First-principles data

## Sc2HfSe4 in C2/m
GGA-PBEsol results
mass per unit volume: 6.47 g/cm3
electronic density of states at the Fermi level N(EF): 0.38 per eV per atom

## LiMnO2 (lithium manganese(III) oxide) in Pnma
r2SCAN+U+rVV10 results
mass per unit volume: 4.28 g/cm3
formation energy ΔEcp relative to the most competing phases: 59 meV per atom
experiment: LiMnO2 (orthorhombic, Pmmn): density 4.2 g/cm³

## MoP2O7 in P21
r2SCAN+U results
mass per unit volume: 3.25 g/cm3
formation energy ΔEcp relative to the most competing phases: -13 meV per atom

## CuB9N9I in P-6
r²SCAN results
mass per unit volume: 2.91 g/cm3
formation energy ΔEcp relative to the most competing phases: 15 meV per atom
cohesive energy Ec: 6.45 eV/atom